Calculated properties

sodium niobium selenide (Na3NbSe4) [P-42_1c], (101) slab, against: InP | band alignment (HSE06, as a correction to r2SCAN+rVV10) (remark: about 1.5 eV more on a face of like energy) | hole barrier height Φ_h from InP (HSE06, most stable facet) -0.76 eV
β-Al0.75In0.5Ga0.75O3/β-In0.5Ga1.5O3 heterostructure, (010) orientation, at the in-plane lattice constant of β-Al0.75In0.5Ga0.75O3 | a dielectric-dependent hybrid + SOC | E_c(β-In0.5Ga1.5O3) - E_c(β-Al0.75In0.5Ga0.75O3) -0.477 eV | calculated E_g(β-Al0.75In0.5Ga0.75O3) 4.952 eV | calculated E_g(β-In0.5Ga1.5O3) 4.446 eV
EuPtIn4 intermetallic [Cmcm] | r²SCAN | mean atoms-in-molecules (AIM) charge on Eu 1.28 e | mean atoms-in-molecules (AIM) charge on Pt -1.46 e | mean atoms-in-molecules (AIM) charge on In 0.04 e
BiCuSCl2 [Cmcm] | HSE06 + SOC | 600 K conductivity-to-relaxation-time ratio (undoped) 5.4e-05 ×10¹⁸ per Ω m s | 900 K conductivity-to-relaxation-time ratio (undoped) 0.0055 ×10¹⁸ per Ω m s
calcium yttrium palladium boride (CaYPd6B) [F-43m] | r²SCAN | calculated VBM–CBM gap 0.00 eV
α-YC2, evaluated at temperature T = 600 K | r²SCAN | median group velocity v_g of the heat carriers in the most thermally resistive direction 2.2 km s⁻¹
stannite Cu2ZnGeSe4 | r²SCAN | ΔH_f -0.43 eV/atom
BaCrN2 [Cmce] | r²SCAN | elastic tensor component C11 195 GPa | elastic tensor component C12 46.0 GPa | elastic tensor component C13 56.1 GPa | elastic tensor component C22 121 GPa | elastic tensor component C23 61.5 GPa | elastic tensor component C33 181 GPa
Bi1.8As0.2Te3 [R-3m], random alloy | HSE06 | bandgap to the lowest conduction state at the zone-edge wave vector (0.5, 0, 0.5) 1.14 eV | band gap from the valence band maximum to the conduction band edge near k = (0.13, 0.13, 0) 1.22 eV
ScPdAg2 intermetallic [Pmmn] | r²SCAN | resistivity–mean free path product along the worst axis 19.4 ×10⁻¹⁶ Ω m²
Cd4S3Te [P-4m2] | vdW-DF2 | ΔH_f -0.66 eV/atom
Ta4FeSi3 [I4/mcm] | r²SCAN | Ta-5d N(E_F) per eV per Ta atom 0.45 | Fe-3d N(E_F) per eV per Fe atom 0.54 | Si-3p N(E_F) per eV per Si atom 0.085
YTa2Rh3 [P4/mmm] | HSE06 (remark: without LO-TO splitting) | highest-frequency Γ mode without LO–TO splitting 194 1/cm
mu-Ta7Co6, (0001) in-plane biaxial strain of -0.5% | r²SCAN | strain perpendicular to the (0001) plane 0.377 %
AgAs3O8 [C2/m] | HSE06 | ion-clamped dielectric constant 3.31 | index of refraction (n) 1.82 | birefringence 0.108 | below-bandgap Fresnel reflectance 0.084 | electronic polarizability volume 16.4 Å³ per formula unit
TiMo2S4 [C2/m] | r²SCAN | maximum sphere-projected spin moment 0.94 μ_B
Ag2GaAl2 intermetallic [P-3m1] | r²SCAN | volume 16.7 A^3/atom
BaGa2Si2O8 [P21/c] | r²SCAN | mean Ba Bader volume 25.5 Å^3 | mean Ga Bader volume 8.8 Å^3 | mean Si Bader volume 2.8 Å^3 | mean O Bader volume 17.6 Å^3
sodium beryllium phosphide (NaBeP) [P-6m2] | SCAN (remark: doubtful: it includes the strain energy of another functional's geometry) | ΔH_f -0.58 eV/atom
yttrium germanide (Y2Ge) [P-62m] | r²SCAN | elastic tensor component C11 128 GPa | elastic tensor component C12 38.2 GPa | elastic tensor component C13 45.9 GPa | elastic tensor component C33 103 GPa | elastic tensor component C44 50.6 GPa
CH3SiNO [Pnma] | HSE06+D3(BJ) (remark: without LO-TO splitting) | highest-frequency Γ mode without LO–TO splitting 2399 1/cm
ScCu2Ga2 [Immm] | r²SCAN | elastic tensor component C44 61.4 GPa | elastic tensor component C55 76.1 GPa | elastic tensor component C66 69.7 GPa
TlSrGeCl5 [C2/c] | r2SCAN+rVV10 | mean Tl Bader volume 32.8 Å^3 | mean Sr Bader volume 19.2 Å^3 | mean Ge Bader volume 19.1 Å^3 | mean Cl Bader volume 33.3 Å^3
Nd2Ni2Cd intermetallic [P4/mbm] | r²SCAN | ΔH_f -0.33 eV/atom